DFT results

DFT (r2SCAN) run on Pd₂Ni (I4/mmm, #139), uniaxial strain ∥ [001]: +2% (remark: doubtful: the result may have an error that comes from the set-up or the analysis) finished: frequency of the lowest Γ-point optical mode (negative values denote imaginary frequencies) = -58.52 cm-1
HSE06 + SOC run on LiYSe₂ (R-3m, #166), valence-band holes finished: Seebeck coefficient α for a doping density of 1e+18/cm³ at 900 K = 667 μV/K, Seebeck coefficient α for a doping density of 1e+19/cm³ at 900 K = 469 μV/K, Seebeck coefficient α for a doping density of 1e+20/cm³ at 900 K = 276 μV/K, Seebeck coefficient α for a doping density of 1e+21/cm³ at 900 K = 111 μV/K